compound	space group	case	functional	remark	result
Ag3 Cu1 V6	Amm2, orthorhombic	-	PBEsol+DMFT	-	γ 29.91 mJ/(mol K²)
Ga4 Ir1 Pd1 Sc2	Amm2, orthorhombic	-	DFT (r2SCAN)	-	E_above_hull 11 meV/atom; cohesive energy 4.63 eV per atom; Fermi-level density of states 0.49 per eV per atom; bare Sommerfeld coefficient 9.28 mJ/(mol K²); theoretical density 8.29 g/cm³; SOC-corrected formation energy -0.793 eV per atom
Ba2 Sc2 Te5	Pnma, orthorhombic	-	PET-MAD, harmonic, at constant volume, on a structure that the potential relaxed and DFT didn't	-	MLIP harmonic C$_{V}$(298 K) 218.7 J/(mol K)
As1 Ga1 Y2	Cmcm, orthorhombic	-	DFT (r2SCAN)	-	E_above_hull 15 meV/atom; cohesive energy 4.76 eV per atom; Fermi-level density of states 0.38 per eV per atom; bare Sommerfeld coefficient 3.64 mJ/(mol K²); theoretical density 5.46 g/cm³
MnRhSi2	P21	on the lattice of MnCoSi2	PBEsol+DMFT	-	γ 7.580 mJ/(mol K²)
Cr1 Ni15 Sn4	P4/mmm, tetragonal	-	DFT (r2SCAN)	-	E_above_hull 18 meV/atom; cohesive energy 4.41 eV per atom; Fermi-level density of states 0.57 per eV per atom; bare Sommerfeld coefficient 27.0 mJ/(mol K²); theoretical density 9.56 g/cm³; SOC-corrected formation energy -0.089 eV per atom
Al12 Cu1 Y4	Im-3m, cubic	-	DFT (r2SCAN)	-	E_above_hull 32 meV/atom; cohesive energy 4.17 eV per atom; Fermi-level density of states 0.31 per eV per atom; bare Sommerfeld coefficient 12.6 mJ/(mol K²); theoretical density 3.88 g/cm³
Hg2CdTe2Se	Cmc21	-	r2SCAN+rVV10	-	molar heat capacity at constant volume at 50 K 84.6 J/(mol K); molar heat capacity at constant volume at 100 K 123.6 J/(mol K); molar heat capacity at constant volume at 200 K 142.2 J/(mol K); molar heat capacity at constant volume at 298 K 146.4 J/(mol K); molar heat capacity at constant volume at 600 K 148.8 J/(mol K); molar heat capacity at constant volume at 1000 K 149.4 J/(mol K)
ordered Ba$_{0.5}$Sr$_{0.5}$Au	Amm2, orthorhombic	-	DFT (r2SCAN)	-	E_above_hull 13 meV/atom; cohesive energy 3.46 eV per atom; Fermi-level density of states 0.65 per eV per atom; bare Sommerfeld coefficient 3.06 mJ/(mol K²); theoretical density 8.12 g/cm³; SOC-corrected formation energy -0.786 eV per atom
Nd2Mo2O7	I41/a	-	r2SCAN+U	-	50 K vibrational entropy 18 J/(mol K); 100 K vibrational entropy 60 J/(mol K); 200 K vibrational entropy 152 J/(mol K); 298 K vibrational entropy 231 J/(mol K); 600 K vibrational entropy 399 J/(mol K); 1000 K vibrational entropy 534 J/(mol K)
Mo1 Ni12 Zn3	P4/mmm, tetragonal	-	DFT (r2SCAN)	-	E_above_hull 12 meV/atom; cohesive energy 4.22 eV per atom; Fermi-level density of states 0.61 per eV per atom; bare Sommerfeld coefficient 22.9 mJ/(mol K²); theoretical density 9.28 g/cm³
Ca2Co3Zn	R-3m	-	PBEsol+DMFT	-	γ 118.44 mJ/(mol K²)
C6 Mn23	Fm-3m, cubic	under an applied pressure of 4.5 GPa	PBEsol+DMFT	-	γ 155.64 mJ/(mol K²)
BaNiGa	P63/mmc	-	PBEsol+DMFT	-	γ 9.561 mJ/(mol K²)
BaMg10Au2	Fmmm	-	DFT (r2SCAN)	-	E_above_hull 79 meV/atom; cohesive energy 2.22 eV per atom; Fermi-level density of states 0.52 per eV per atom; bare Sommerfeld coefficient 16.0 mJ/(mol K²); theoretical density 4.24 g/cm³; SOC-corrected formation energy -0.227 eV per atom
MoVTe4	P-3m1	+2% biaxial strain in the (0001) plane	PBEsol+DMFT	-	γ 21.306 mJ/(mol K²)
Co2 Ga4 Sc3	C2/m, monoclinic	-	DFT (r2SCAN)	-	E_above_hull 59 meV/atom; cohesive energy 4.18 eV per atom; Fermi-level density of states 0.54 per eV per atom; bare Sommerfeld coefficient 11.43 mJ/(mol K²); theoretical density 5.80 g/cm³
amorphous hafnium titanium aluminum zirconium oxide (Hf$_{0.71}$Ti$_{0.14}$Al$_{0.09}$Zr$_{0.06}$O$_{1.955}$)	-	-	r2SCAN+rVV10	a learned potential made the glass	lattice vibrational entropy at 300 K 2.29 k_B per atom; energy of zero-point motion 70.8 meV/atom
BaPd(PO4)2	R-3	-	DFT (r2SCAN)	-	molar heat capacity at constant volume at 50 K 35 J/(mol K); molar heat capacity at constant volume at 100 K 84 J/(mol K); molar heat capacity at constant volume at 200 K 155 J/(mol K); molar heat capacity at constant volume at 298 K 199 J/(mol K); molar heat capacity at constant volume at 600 K 260 J/(mol K); molar heat capacity at constant volume at 1000 K 283 J/(mol K)
Rh1 Si2 Y1	Cmcm, orthorhombic	-	DFT (r2SCAN)	-	E_above_hull 30 meV/atom; cohesive energy 5.71 eV per atom; Fermi-level density of states 0.43 per eV per atom; bare Sommerfeld coefficient 4.00 mJ/(mol K²); theoretical density 5.83 g/cm³
In4 Mn1 S8 Sn1	R3m, rhombohedral	-	DFT (r2SCAN)	-	50 K vibrational entropy 57 J/(mol K); 100 K vibrational entropy 164 J/(mol K); 200 K vibrational entropy 343 J/(mol K); 298 K vibrational entropy 469 J/(mol K); 600 K vibrational entropy 703 J/(mol K); 1000 K vibrational entropy 879 J/(mol K)
Al8 Cu1 Ir2	Immm, orthorhombic	-	DFT (r2SCAN)	-	E_above_hull 93 meV/atom; cohesive energy 4.77 eV per atom; Fermi-level density of states 0.18 per eV per atom; bare Sommerfeld coefficient 4.6 mJ/(mol K²); theoretical density 6.71 g/cm³; SOC-corrected formation energy -0.498 eV per atom
In4 Ni1 Pt1	P4/mmm, tetragonal	-	DFT (r2SCAN)	-	E_above_hull 13 meV/atom; cohesive energy 3.71 eV per atom; Fermi-level density of states 0.40 per eV per atom; bare Sommerfeld coefficient 5.58 mJ/(mol K²); theoretical density 9.52 g/cm³; SOC-corrected formation energy -0.380 eV per atom
Br2 I2 Mo1 O1	C2/m, monoclinic	-	PBEsol+DMFT	-	γ 4.884 mJ/(mol K²)
Cu1 Ir2 Sn4	R-3m, rhombohedral	-	DFT (r2SCAN)	-	E_above_hull 64 meV/atom; cohesive energy 4.65 eV per atom; Fermi-level density of states 0.37 per eV per atom; bare Sommerfeld coefficient 6.16 mJ/(mol K²); theoretical density 10.79 g/cm³; SOC-corrected formation energy -0.181 eV per atom
H1 Mo2	I4$_{1}$/amd, tetragonal	-	PBEsol+DMFT	-	γ 5.859 mJ/(mol K²)
P1 Si1 Zn1	C2/m, monoclinic	-	DFT (r2SCAN)	-	50 K vibrational entropy 8.7 J/(mol K); 100 K vibrational entropy 25.5 J/(mol K); 200 K vibrational entropy 56.1 J/(mol K); 298 K vibrational entropy 80.1 J/(mol K); 600 K vibrational entropy 128.4 J/(mol K); 1000 K vibrational entropy 165.6 J/(mol K)
Sc2RhO5	Pmn21	-	PET-OMat, harmonic, on a structure that the potential relaxed and DFT didn't	-	ω$_{upper}$/ω$_{lower}$ of the lowest phonon gap (MLIP, 1 if none) 1; E$_{ZP}$ (ML potential) 69.3 meV/atom; harmonic lattice entropy at 298 K from ML force field phonons 133.6 J/(mol K)
Ba1 Mg1 O2	Cmcm, orthorhombic	-	DFT (r2SCAN)	-	50 K vibrational entropy 8.8 J/(mol K); 100 K vibrational entropy 28.4 J/(mol K); 200 K vibrational entropy 66.0 J/(mol K); 298 K vibrational entropy 96.4 J/(mol K); 600 K vibrational entropy 159.2 J/(mol K); 1000 K vibrational entropy 208.4 J/(mol K)
Ag5Zn6Ga	Immm	-	DFT (r2SCAN)	-	E_above_hull 42 meV/atom; cohesive energy 2.17 eV per atom; Fermi-level density of states 0.23 per eV per atom; bare Sommerfeld coefficient 6.4 mJ/(mol K²); theoretical density 8.93 g/cm³
Y2RhGa3	P63/mmc	(10-10) surface, 4.7 Å film	PBEsol+DMFT	-	γ 14.226 mJ/(mol K²)
Fe1 Ge2 Hf1	Pbam, orthorhombic	-	DFT (r2SCAN)	-	E_above_hull 17 meV/atom; cohesive energy 5.10 eV per atom; Fermi-level density of states 0.42 per eV per atom; bare Sommerfeld coefficient 4.00 mJ/(mol K²); theoretical density 10.15 g/cm³; SOC-corrected formation energy -0.400 eV per atom